r2SCAN+rVV10 gives PdCd2Rb2Cl8 (C2/m) a unit-cell volume (26 atoms) of 668.7 Å³ and a volume per atom of 25.72 Å³.
r2SCAN+rVV10 gives Ga3Se4 (R-3m) a unit-cell volume (hexagonal axes) of 448.4 Å³ and a number of atoms in the cell of 21.
MACE-MPA-0 (machine-learned potential) gives AlAg4Sc5 (P4/mmm) a volume of the unit cell of 202.0 Å³ and a number of atoms in the cell of 10.
HISS+SOC predicts that NiRuMoW (Pmm2) has a cell volume (4 atoms) of 54.46 Å³.
vdW-DF-C09 gives V2Sr2O7 (C2/m) a volume of the unit cell (Z = 2) of 351.9 Å³ and a volume per atom of 16.00 Å³.
PBEsol+D3 gives AgKO2 (C2/m) (remark: doubtful: it relaxed to a cell whose proportions differ from the given one's by over 8%) a cell volume V of 121.8 Å³ and a number of formula units Z of 2.
r2SCAN+U predicts that Cr4Cu2CaBa4F28 (C2) has a unit cell volume of 1075 Å³, a number of atoms in the cell of 78 and a volume per atom of 13.78 Å³.
r2SCAN+D3(BJ) gives LaIn3 (Pm-3m) a unit-cell volume (Z = 1) of 106.2 Å³.
r²SCAN gives Sc12Ni5Pb (Immm) a cell volume of 713.5 Å³ and a number of formula units Z of 2.
r2SCAN+rVV10 gives Bi2Sn2MgY2Li (P-4m2) a unit cell volume of 206.0 Å³ and a number of atoms in the cell of 8.
r2SCAN+rVV10 predicts that ordered PbSe0.6Te0.4 (C2/m) has a cell volume V (20 atoms) of 618.8 Å³.
HSE predicts that Bi8PdZnRh2 (I4/mmm) has a unit cell volume (24 atoms) of 619.5 Å³ and a volume per atom of 25.81 Å³.
GGA-PBEsol predicts that Zr8CN2 (C2/m) has a unit cell volume (22 atoms) of 382.9 Å³ and a volume per atom of 17.41 Å³.
HSE gives NaAlAsH (P63mc) a volume of the unit cell of 149.9 Å³ and a number of formula units Z of 2.
r²SCAN gives ZrHf2Ba3O9 (Cmmm) a cell volume V of 440.2 Å³ and a number of atoms in the cell of 30.
r2SCAN+rVV10 gives ordered Ga0.5Al0.5Sb (P-4m2) a conventional cell volume (4 atoms) of 115.3 Å³.
GGA-PBEsol gives Mn4VFeTi2N2 (I4/mmm) a conventional cell volume of 214.5 Å³ and a number of atoms in the cell of 20.
r2SCANh predicts that OsTeS (P213) has a unit cell volume (Z = 4) of 220.1 Å³.
r²SCAN gives Ag3Ge (Pm-3m) a unit cell volume of 69.33 Å³, a number of atoms in the cell of 4 and a volume per atom of 17.33 Å³.
GGA-PBE predicts that Si3GeSn2 (P3m1) has a unit cell volume (6 atoms) of 153.9 Å³.
GGA-PBEsol gives Cu5Pt4 (I4/mmm) a unit cell volume of 237.4 Å³ and a number of formula units Z of 2.
r²SCAN gives Ag6In (R-3) a unit cell volume (hexagonal axes, 21 atoms) of 379.7 Å³ and a volume per atom of 18.08 Å³.
MACE-MPA-0 (machine-learned potential) gives CrTaO4 (Pmn21) a unit cell volume (Z = 2) of 146.2 Å³.
r²SCAN predicts that TiLi2K2Se4 (C2/m) has a cell volume (18 atoms) of 417.9 Å³ and a volume per atom of 23.22 Å³.